First-principles data

La2Si2O7 [P1], point defect C_O, 1a site at (0.56, 0.63, 0.11) by r2SCAN with HSE06 band edges → no-phonon line energy for electron trapping by the defect in charge state +2 3.51 eV, relaxation energy for electron capture in charge state +2 1.37 eV, average vibrational quantum for electron capture by a centre of charge +2 116 meV, Eem (radiative e⁻ capture, initial charge +2) 2.13 eV, emission bandwidth at room temperature for electron capture by a center of charge +2 0.95 eV
β-Lu2Si2O7, point defect Mg_Lu by r2SCAN with HSE06 band edges (remark: further charges may be stable) → no-phonon line energy for electron trapping by the defect in charge state 0 4.94 eV, relaxation energy for electron capture in charge state 0 1.40 eV, average vibrational quantum for electron capture by a centre of charge 0 71 meV, HR factor S, lower limit (e⁻ capture, charge state 0) 19.8, classical barrier for nonradiative electron capture in the 0 charge state 2.23 eV, Eem (radiative e⁻ capture, initial charge 0) 3.54 eV
BaSiO3 [P2_12_12_1], point defect Al_Si by r2SCAN with HSE06 band edges → no-phonon line energy for electron trapping by the defect in charge state 0 4.94 eV, relaxation energy for electron capture in charge state 0 1.59 eV, average vibrational quantum for electron capture by a centre of charge 0 50 meV, Eem (radiative e⁻ capture, initial charge 0) 3.35 eV, emission bandwidth at room temperature for electron capture by a center of charge 0 0.77 eV
Sr4Cu2O7 [P21/c], interstitial H by r2SCAN with HSE06 band edges → ZPL position for hole capture by a center of charge 0 1.51 eV, Franck–Condon shift for hole capture at charge 0 0.33 eV, average phonon energy for hole capture in charge state 0 54 meV, lower-bound Huang-Rhys factor for capture of a hole by the defect with charge 0 6.2, crossing-point barrier for nonradiative multiphonon hole capture by the center in charge state 0 1.04 eV, peak photon energy emitted if hole capture by the 0 charge state is radiative 1.18 eV
2H-MoS2 [P63/mmc], Mg on Mo's site by r2SCAN+rVV10 with HSE06 band edges (remark: further charges may be stable) → ZPL position for hole capture by a center of charge -2 0.88 eV, Franck–Condon shift for hole capture at charge -2 0.03 eV, peak photon energy emitted if hole capture by the -2 charge state is radiative 0.85 eV, emission FWHM at room temperature for hole capture in charge state -2 0.10 eV
BaAl2Ge2O8 [C2/c], point defect Al_Ge, frac. coords [0.14, 0.07, 0.89], Wyckoff symbol 8f by r2SCAN with HSE06 band edges (remark: further charges may be stable) → no-phonon line energy for electron trapping by the defect in charge state 0 4.23 eV, relaxation energy for electron capture in charge state 0 1.49 eV, average vibrational quantum for electron capture by a centre of charge 0 65 meV, classical barrier for nonradiative electron capture in the 0 charge state 1.26 eV, Eem (radiative e⁻ capture, initial charge 0) 2.74 eV, emission bandwidth at room temperature for electron capture by a center of charge 0 0.79 eV
TlVO(SO4)2 [P2_12_12_1], point defect Si_V by r2SCAN with HSE06 band edges → ZPL position for hole capture by a center of charge -1 1.61 eV, crossing-point barrier for nonradiative multiphonon hole capture by the center in charge state -1 0.11 eV
PrOBr [P4/nmm], O on Br's site by r2SCAN+rVV10 with HSE06 band edges → no-phonon line energy for electron trapping by the defect in charge state 0 3.45 eV, relaxation energy for electron capture in charge state 0 1.23 eV, average vibrational quantum for electron capture by a centre of charge 0 37 meV, HR factor S, lower limit (e⁻ capture, charge state 0) 33.4, Eem (radiative e⁻ capture, initial charge 0) 2.23 eV
La2YRhO6 [P2_1/c], point defect Vac_Rh by r2SCAN with HSE06 band edges (remark: further charges may be stable) → no-phonon line energy for electron trapping by the defect in charge state -2 2.76 eV, relaxation energy for electron capture in charge state -2 0.67 eV, average vibrational quantum for electron capture by a centre of charge -2 71 meV, HR factor S, lower limit (e⁻ capture, charge state -2) 9.5, classical barrier for nonradiative electron capture in the -2 charge state 1.63 eV, Eem (radiative e⁻ capture, initial charge -2) 2.09 eV
ordered In0.25Al0.75P [P-43m], point defect Al_i by HSE06 hybrid DFT (remark: further charges may be stable) → ZPL position for hole capture by a center of charge +2 1.24 eV, Franck–Condon shift for hole capture at charge +2 0.12 eV, peak photon energy emitted if hole capture by the +2 charge state is radiative 1.12 eV, emission FWHM at room temperature for hole capture in charge state +2 0.19 eV
hexagonal La2O3 [P-3m1], Pd on La's site by r2SCAN with HSE06 band edges (remark: further charges may be stable) → ZPL position for hole capture by a center of charge -3 3.12 eV, Franck–Condon shift for hole capture at charge -3 1.05 eV, average phonon energy for hole capture in charge state -3 37 meV, lower-bound Huang-Rhys factor for capture of a hole by the defect with charge -3 28.2, crossing-point barrier for nonradiative multiphonon hole capture by the center in charge state -3 1.01 eV, peak photon energy emitted if hole capture by the -3 charge state is radiative 2.07 eV
cubic perovskite CsCaF3, point defect Vac_Cs by r2SCAN with HSE06 band edges (remark: further charges may be stable) → no-phonon line energy for electron trapping by the defect in charge state 0 7.29 eV, relaxation energy for electron capture in charge state 0 2.91 eV, average vibrational quantum for electron capture by a centre of charge 0 44 meV, HR factor S, lower limit (e⁻ capture, charge state 0) 65.9, classical barrier for nonradiative electron capture in the 0 charge state 1.64 eV, Eem (radiative e⁻ capture, initial charge 0) 4.38 eV
KSb [P2_1/c], point defect N_Sb, 4e Wyckoff site, (x, y, z) = (0.32, 0.6, 0.29) by r2SCAN+rVV10 with HSE06 band edges → no-phonon line energy for electron trapping by the defect in charge state +1 1.03 eV, relaxation energy for electron capture in charge state +1 0.36 eV, average vibrational quantum for electron capture by a centre of charge +1 17 meV, HR factor S, lower limit (e⁻ capture, charge state +1) 21.4, classical barrier for nonradiative electron capture in the +1 charge state 0.31 eV, Eem (radiative e⁻ capture, initial charge +1) 0.67 eV
Mg2(BO3)F [Pnma], point defect Vac_F by r2SCAN with HSE06 band edges (remark: further charges may be stable) → ZPL position for hole capture by a center of charge 0 4.22 eV, Franck–Condon shift for hole capture at charge 0 1.91 eV, average phonon energy for hole capture in charge state 0 59 meV, lower-bound Huang-Rhys factor for capture of a hole by the defect with charge 0 32.2, crossing-point barrier for nonradiative multiphonon hole capture by the center in charge state 0 0.69 eV, peak photon energy emitted if hole capture by the 0 charge state is radiative 2.30 eV
ordered BeSnAs1.5P0.5 [C2], point defect Vac_P by r2SCAN with HSE06 band edges → ZPL position for hole capture by a center of charge -1 0.82 eV, Franck–Condon shift for hole capture at charge -1 0.18 eV, average phonon energy for hole capture in charge state -1 23 meV, lower-bound Huang-Rhys factor for capture of a hole by the defect with charge -1 7.7, crossing-point barrier for nonradiative multiphonon hole capture by the center in charge state -1 0.58 eV, peak photon energy emitted if hole capture by the -1 charge state is radiative 0.64 eV
chalcopyrite CdGeAs2, point defect O_As by r2SCAN+rVV10 with HSE06 band edges → ZPL position for hole capture by a center of charge 0 0.26 eV, Franck–Condon shift for hole capture at charge 0 0.36 eV, average phonon energy for hole capture in charge state 0 12 meV, crossing-point barrier for nonradiative multiphonon hole capture by the center in charge state 0 0.01 eV
beta-Ga2O3 [C2/m], point defect Se_O, 4i Wyckoff site with reduced coordinates (0.16, 0, 0.61) by r2SCAN with HSE06 band edges (remark: further charges may be stable) → no-phonon line energy for electron trapping by the defect in charge state +2 2.49 eV, relaxation energy for electron capture in charge state +2 2.19 eV, average vibrational quantum for electron capture by a centre of charge +2 39 meV, HR factor S, lower limit (e⁻ capture, charge state +2) 56.3, classical barrier for nonradiative electron capture in the +2 charge state 0.01 eV
X1-La2SiO5, point defect C_O, 4e Wyckoff site, (x, y, z) = (0.29, 0.07, 0.37) by r2SCAN with HSE06 band edges → no-phonon line energy for electron trapping by the defect in charge state +3 3.23 eV, relaxation energy for electron capture in charge state +3 1.22 eV, average vibrational quantum for electron capture by a centre of charge +3 71 meV, HR factor S, lower limit (e⁻ capture, charge state +3) 17.1, classical barrier for nonradiative electron capture in the +3 charge state 0.83 eV, Eem (radiative e⁻ capture, initial charge +3) 2.01 eV
3R-MoSe2, point defect Vac_Se, 3a site at (0, 0, 0.42) by r2SCAN+rVV10 with HSE06 band edges → ZPL position for hole capture by a center of charge -1 0.86 eV, Franck–Condon shift for hole capture at charge -1 0.08 eV, average phonon energy for hole capture in charge state -1 22 meV, lower-bound Huang-Rhys factor for capture of a hole by the defect with charge -1 3.9, crossing-point barrier for nonradiative multiphonon hole capture by the center in charge state -1 1.77 eV, peak photon energy emitted if hole capture by the -1 charge state is radiative 0.77 eV
half-Heusler TaRuSb, point defect O_Sb by r2SCAN with HSE06 band edges (remark: further charges may be stable) → no-phonon line energy for electron trapping by the defect in charge state 0 0.72 eV, relaxation energy for electron capture in charge state 0 0.06 eV, Eem (radiative e⁻ capture, initial charge 0) 0.65 eV, emission bandwidth at room temperature for electron capture by a center of charge 0 0.14 eV
In2TeSe2 [I4_1md], point defect Vac_Se by r2SCAN+rVV10 with HSE06 band edges → ZPL position for hole capture by a center of charge -1 1.84 eV, Franck–Condon shift for hole capture at charge -1 0.53 eV, average phonon energy for hole capture in charge state -1 13 meV, lower-bound Huang-Rhys factor for capture of a hole by the defect with charge -1 40.1, crossing-point barrier for nonradiative multiphonon hole capture by the center in charge state -1 0.83 eV, peak photon energy emitted if hole capture by the -1 charge state is radiative 1.32 eV
LiCaYBr6 [P-31c], point defect Ca_Y by r2SCAN+rVV10 with HSE06 band edges (remark: further charges may be stable) → no-phonon line energy for electron trapping by the defect in charge state 0 3.86 eV, relaxation energy for electron capture in charge state 0 1.36 eV, average vibrational quantum for electron capture by a centre of charge 0 20 meV, HR factor S, lower limit (e⁻ capture, charge state 0) 67.0, classical barrier for nonradiative electron capture in the 0 charge state 1.15 eV, Eem (radiative e⁻ capture, initial charge 0) 2.51 eV
AcSF [P4/nmm], point defect S_i by r2SCAN with HSE06 band edges (remark: further charges may be stable) → no-phonon line energy for electron trapping by the defect in charge state +2 1.99 eV, relaxation energy for electron capture in charge state +2 1.49 eV, average vibrational quantum for electron capture by a centre of charge +2 30 meV, HR factor S, lower limit (e⁻ capture, charge state +2) 49.1, classical barrier for nonradiative electron capture in the +2 charge state 0.04 eV
Li2Mg2(SO4)3 [Pbcn], point defect Zn_Li by r2SCAN with HSE06 band edges (remark: further charges may be stable) → ZPL position for hole capture by a center of charge -1 5.20 eV, Franck–Condon shift for hole capture at charge -1 1.68 eV, average phonon energy for hole capture in charge state -1 49 meV, lower-bound Huang-Rhys factor for capture of a hole by the defect with charge -1 34.2, crossing-point barrier for nonradiative multiphonon hole capture by the center in charge state -1 1.84 eV, peak photon energy emitted if hole capture by the -1 charge state is radiative 3.52 eV
K2Au2SnS4 [P-1], point defect Au_K, 2i Wyckoff site with reduced coordinates (0.21, 0.19, 0.58) by r2SCAN+rVV10 with HSE06 band edges → ZPL position for hole capture by a center of charge -2 1.62 eV, Franck–Condon shift for hole capture at charge -2 0.43 eV, average phonon energy for hole capture in charge state -2 19 meV, lower-bound Huang-Rhys factor for capture of a hole by the defect with charge -2 23.2, crossing-point barrier for nonradiative multiphonon hole capture by the center in charge state -2 0.81 eV, peak photon energy emitted if hole capture by the -2 charge state is radiative 1.18 eV
diamond-cubic Ge [Fd-3m], interstitial Ge by r2SCAN with HSE06 band edges → ZPL position for hole capture by a center of charge +1 0.53 eV, Franck–Condon shift for hole capture at charge +1 0.09 eV, peak photon energy emitted if hole capture by the +1 charge state is radiative 0.44 eV, emission FWHM at room temperature for hole capture in charge state +1 0.16 eV
IrSbS [Pbca], point defect F_S by r2SCAN with HSE06 band edges (remark: further charges may be stable) → ZPL position for hole capture by a center of charge 0 1.31 eV, Franck–Condon shift for hole capture at charge 0 0.10 eV, peak photon energy emitted if hole capture by the 0 charge state is radiative 1.21 eV, emission FWHM at room temperature for hole capture in charge state 0 0.17 eV
KNaS [Pnma], point defect Vac_Na by r2SCAN with HSE06 band edges (remark: further charges may be stable) → no-phonon line energy for electron trapping by the defect in charge state 0 2.61 eV, relaxation energy for electron capture in charge state 0 0.60 eV, average vibrational quantum for electron capture by a centre of charge 0 24 meV, HR factor S, lower limit (e⁻ capture, charge state 0) 25.1, classical barrier for nonradiative electron capture in the 0 charge state 1.69 eV, Eem (radiative e⁻ capture, initial charge 0) 2.01 eV
okayamalite (Ca2SiB2O7), point defect Vac_Ca by r2SCAN with HSE06 band edges → no-phonon line energy for electron trapping by the defect in charge state -1 4.85 eV, relaxation energy for electron capture in charge state -1 1.34 eV, average vibrational quantum for electron capture by a centre of charge -1 98 meV, HR factor S, lower limit (e⁻ capture, charge state -1) 13.7, classical barrier for nonradiative electron capture in the -1 charge state 2.29 eV, Eem (radiative e⁻ capture, initial charge -1) 3.50 eV
β-V2O5, point defect Va_O, 2e Wyckoff site, (x, y, z) = (0.68, 0.25, 0.0) by r2SCAN+rVV10 with HSE06 band edges (remark: further charges may be stable) → ZPL position for hole capture by a center of charge +1 2.12 eV, Franck–Condon shift for hole capture at charge +1 0.71 eV, average phonon energy for hole capture in charge state +1 80 meV, lower-bound Huang-Rhys factor for capture of a hole by the defect with charge +1 8.8, crossing-point barrier for nonradiative multiphonon hole capture by the center in charge state +1 0.71 eV, peak photon energy emitted if hole capture by the +1 charge state is radiative 1.42 eV
B4 ZnO, point defect P_O by r2SCAN with HSE06 band edges → ZPL position for hole capture by a center of charge -1 1.86 eV, average phonon energy for hole capture in charge state -1 47 meV
KBaYSi2O7 [P2_1/c], point defect Ba_K by r2SCAN with HSE06 band edges (remark: further charges may be stable) → ZPL position for hole capture by a center of charge 0 5.69 eV, Franck–Condon shift for hole capture at charge 0 0.89 eV, average phonon energy for hole capture in charge state 0 50 meV, lower-bound Huang-Rhys factor for capture of a hole by the defect with charge 0 17.9, crossing-point barrier for nonradiative multiphonon hole capture by the center in charge state 0 6.46 eV, peak photon energy emitted if hole capture by the 0 charge state is radiative 4.80 eV